First-principles data

Compound  Space group  Case  Theory  Remark  Result
yttrium uranium oxide Y6UO12  R-3  hole-type charge carriers  r2SCAN + SOC  The holes are so heavy that they may hop rather than move in bands, which the calculation assumes  peak τ-scaled power factor σS²/τ at 300 K 13 ×10¹⁰ W/(m K² s); peak τ-scaled power factor σS²/τ at 600 K 14 ×10¹⁰ W/(m K² s); peak τ-scaled power factor σS²/τ at 900 K 15 ×10¹⁰ W/(m K² s)
TiNi2Cu  Pmmn  -  r²SCAN  -  rms displacement u_rms of Ti along [100] at T = 298 K 0.071 Å; rms vibrational amplitude of Ti in the b direction at 298 K 0.067 Å; Ti c-axis RMS displacement at 298 K 0.073 Å; rms displacement u_rms of Ni along [100] at T = 298 K 0.072 Å; rms vibrational amplitude of Ni in the b direction at 298 K 0.072 Å; Ni c-axis RMS displacement at 298 K 0.072 Å
C13H12ClNO  P21  -  r2SCAN+rVV10 shifted to the HSE06 gap  -  refractive index extrapolated to infinite wavelength 1.95; high-frequency relative permittivity 3.80; index of refraction n for 589 nm light 2.09; static electronic birefringence 0.430; birefringence at 589 nm 0.547; Abbe number Vd 6.4
Ti4CdC2P  P-6m2  at the lattice parameters of Ti4InC2P  BLYP  -  mean density of states in a window of roughly ±0.2 eV centred on EF 0.700 states/eV per atom
scandium magnesium oxide Sc3MgO  Cm  -  r²SCAN  -  total magnetic moment per atom 0.19 μB per atom
strontium silver gallium germanide Sr2AgGa4Ge3  P-4m2  -  r²SCAN  -  Sr 4d partial density of states at the Fermi level per eV per Sr atom 0.26; Ag 4d partial density of states at the Fermi level per eV per Ag atom 0.054; Ga 4s partial density of states at the Fermi level per eV per Ga atom 0.096; Ga 4p partial density of states at the Fermi level per eV per Ga atom 0.28; Ge 4s partial density of states at the Fermi level per eV per Ge atom 0.066; Ge 4p partial density of states at the Fermi level per eV per Ge atom 0.17
neptunium boride NpB4  P4/mbm  (1 0 0)-oriented surface, outermost layer NpB, subsurface B  r²SCAN  -  work function 3.47 eV
Cs2HgOH  P21/m  -  r2SCAN+rVV10  -  modulus of the hydrogen nuclear quadrupole coupling e²Qq/h 0.292 MHz; maximum hydrogen nuclear quadrupole resonance (NQR) frequency 0.219 MHz